| compound | space group | functional | energy separation between the two highest valence bands [eV] |
|---|---|---|---|
| AcSr$_{2}$NaF$_{8}$ | No. 47 | r²SCAN | 0.23 |